According to DFT-PBEsol, ordered Cd₀.₇₅Hg₀.₂₅Te in R3m has a unit cell volume (hexagonal axes, 24 atoms) of 821.8 Å³ and a volume per atom of 34.24 Å³.
According to DFT-PBE, Ge₄As₂BrI in Cm has a cell volume of 413.2 Å³, a number of formula units Z of 2 and a volume per atom of 25.82 Å³.
According to DFT-r2SCAN, Pt₄RhCuTi₆ in Fmmm has a unit cell volume of 717.9 Å³ and a number of atoms in the cell of 48.
At the PET-OMAD-S (machine-learned potential) level, VC in Cmcm shows a cell volume V (Z = 4) of 65.58 Å³.
At the PET-OMat-S (machine-learned potential) level, orthorhombic PtSi in Pnma shows a unit-cell volume (Z = 4) of 122.5 Å³.
At the PET-OMAD-S (machine-learned potential) level, In₂AuPd in Fm3̄m shows a cell volume of 292.5 Å³, a number of atoms in the cell of 16 and a volume per atom of 18.28 Å³.
At the HSEsol level, olivine MnLiPO₄ shows a volume of the conventional unit cell of 293.4 Å³ and a number of formula units Z of 4.
At the DFT-r2SCAN level, GaBN2 in R3m shows a unit-cell volume (hexagonal axes, 24 atoms) of 207.2 Å³ and a volume per atom of 8.635 Å³.
According to DFT-PBEsol, In₃Se₂SF₃ in R32 has a unit cell volume (hexagonal axes, Z = 3) of 488.0 Å³.
At the DFT-PBEsol level, Al₅NAs₂Sb₂ in R3m shows a cell volume V (hexagonal axes, Z = 3) of 676.1 Å³.
At the DFT-HSE06 level, V₂Mg₄CuO₁₀ in P1 shows a volume of the conventional unit cell (Z = 2) of 369.6 Å³.
At the DFT-r2SCAN level, TaBi₂YBa₄O₁₂ in Cm shows a unit cell volume of 632.4 Å³, a number of formula units Z of 2 and a volume per atom of 15.81 Å³.
According to DFT-r2SCAN, In₂Co₂LaB in P4/mmm has a volume of the conventional unit cell of 104.5 Å³, a number of formula units Z of 1 and a volume per atom of 17.41 Å³.
At the r2SCAN+rVV10 level, Zn₃GaCu₂ in P4̄m2 shows a cell volume of 91.16 Å³ and a number of formula units Z of 1.
At the DFT-PBEsol level, In₆GaP₇ in R3m shows a unit-cell volume (hexagonal axes, 42 atoms) of 1035 Å³ and a volume per atom of 24.64 Å³.
According to DFT-r2SCAN, MnFeGa2 in P-1 has a volume of the unit cell of 741.0 Å³, a number of formula units Z of 13 and a volume per atom of 14.25 Å³.
At the DFT-r2SCAN level, Sc₃O₄ in P3̄m1 shows a unit cell volume of 89.04 Å³ and a number of atoms in the cell of 7.
At the DFT-PBE level, Ga₅P₂As₂Sb in I4̄m2 shows a unit cell volume of 474.2 Å³ and a number of formula units Z of 2.
According to HSE12, BiInY₆CO in F4̄3m has a conventional cell volume (Z = 4) of 902.8 Å³ and a volume per atom of 22.57 Å³.
At the DFT-r2SCAN level, NiMn₃K₄P₄ in P4̄2m shows a cell volume (12 atoms) of 265.1 Å³.
According to PET-OMat-S (machine-learned potential), Ga₂NP in P3m1 has a volume of the conventional unit cell (4 atoms) of 64.49 Å³ and a volume per atom of 16.12 Å³.
At the EAM (force field) level, AlCuPt in Imma (remark: doubtful: it relaxed to a cell whose proportions differ from the given one's by over 8%) shows a unit-cell volume of 172.9 Å³ and a number of atoms in the cell of 12.
According to DFT-r2SCAN, TiW7 in P4/mmm has a unit cell volume (8 atoms) of 126.6 Å³.
At the DFT-PBEsol level, ZnPbCd₂STe₃ in Amm2 shows a unit cell volume (Z = 2) of 465.2 Å³.
At the DFT (LDA) level, Sc3YN in Pm-3m shows a conventional cell volume of 92.31 Å³ and a number of formula units Z of 1.
According to DFT-PBE, PbSnSeTe in Pmm2 has a unit-cell volume of 129.9 Å³, a number of formula units Z of 1 and a volume per atom of 32.47 Å³.
According to DFT-HSE06, RuNi₂Li₃O₆ in C2/m has a unit cell volume (24 atoms) of 216.2 Å³.
According to DFT-r2SCAN, Na3Sm2(BO3)3 in Ama2 has a cell volume V (68 atoms) of 785.4 Å³.
At the optB86b-vdW level, MgNdSb₂ in Pbcm shows a unit-cell volume (Z = 4) of 433.3 Å³.
According to SevenNet-0 (machine-learned potential), willemite-II Si3N4 in I-43d has a cell volume (28 atoms) of 272.5 Å³.
According to DFT-r2SCAN, AlNaSiS₄ in I4̄ has a cell volume (Z = 2) of 317.4 Å³.
According to DFT-r2SCAN, Ca3IrO6 in R-3 has a unit cell volume (hexagonal axes, Z = 6) of 828.6 Å³ and a volume per atom of 13.81 Å³.